Within DFT (r2SCAN), CaMgNi₃B in P6/mmm is found to have a C_abs/V of a small sphere in water (400–700 nm) of 23 μm²/μm³ and a C_abs/V of a small sphere in water (700–1350 nm) of 6.0 μm²/μm³. Within r²SCAN+U, Ga₄V₂O₉ in C2/m (temperature: 300) is found to have a Γ_4ph/Γ_total of heat-carrying phonons at 300 K (r2SCAN+U, BTE) of 4.3 % and a MFP above which phonons contribute half of κL at 300 K from the Boltzmann transport equation with r²SCAN+U of 93.7 nm. ScFeGe in P6̄2m was studied in DFT (r2SCAN), where its Sc 3d partial density of states at the Fermi level per eV per Sc atom equals 0.26, its Fe 3d partial density of states at the Fermi level per eV per Fe atom equals 0.33, its Ge 4s partial density of states at the Fermi level per eV per Ge atom equals 0.005 and its Ge 4p partial density of states at the Fermi level per eV per Ge atom equals 0.077. Within DFT (r2SCAN), Y₂SiO₄(CO₃) in P1̄ is found to have a F_vib(50 K) of 93 meV atom⁻¹, a F_vib(100 K) of 92 meV atom⁻¹, a F_vib(200 K) of 85 meV atom⁻¹, a F_vib(298 K) of 72 meV atom⁻¹, a F_vib(600 K) of 0.0 meV atom⁻¹ and a F_vib(1000 K) of -146 meV atom⁻¹.